Calculations on Al₂InSc₂N₅ in #8 with DFT (PBE) yield an average distance from Al to its 5 nearest neighbors of 2.085 Å.